First-principles data

Heusler MnPd₂In by DFT (PBEsol) => volume of the conventional unit cell 250.8 Å³, number of formula units Z 4
W₄Hf₃Si₅ (space group Cm) by PET-OMAD-S (machine-learned potential) => volume of the conventional unit cell 391.3 Å³, number of atoms in the cell 24
Ga4PBi2Sb (space group I-42m) by PET-MAD-S 1.6+D3(BJ) (machine-learned potential) => volume of the conventional unit cell 439.0 Å³, number of formula units Z 2
KInSi (space group P-6m2) by r2SCAN+D4 => volume of the conventional unit cell 93.36 Å³, number of formula units Z 1
Cs2LiVO4 (space group Cmc21) by DFT (r2SCAN) => volume of the conventional unit cell (32 atoms) 605.4 Å³
Ga₂AlTe₃ (space group C2/m) by r2SCAN+rVV10 => volume of the conventional unit cell 741.1 Å³, number of formula units Z 4
Re2O4Cl5 (space group P1) by r2SCAN+rVV10 => volume of the conventional unit cell 238.1 Å³, number of formula units Z 1, volume per atom 21.65 Å³
TiP (space group Fm-3m) by DFT (PBEsol) => volume of the conventional unit cell 120.1 Å³, number of formula units Z 4, volume per atom 15.02 Å³